DFT results

| compound | space group | case | method | result |
|---|---|---|---|---|
| Pt$_{2}$Zn$_{3}$ | C2/m | - | DFT (r2SCAN) | number of 5d electrons per platinum atom in filled states 9.3; occupied Pt 5d band center relative to the Fermi level -3.31 eV; number of 3d electrons per zinc atom in filled states 10; occupied Zn 3d band center relative to the Fermi level -7.44 eV |
| beta-MoSi$_{2}$ | - | Ge$_{\mathrm{Si}}$, at the allowed chemical potentials that minimize its formation energy | r2SCAN with HSE06 band edges | charge-state 0 formation energy (E$_{F}$ at the VB maximum) 0.39 eV; charge-state -2 formation energy (E$_{F}$ at the VB maximum) 2.33 eV |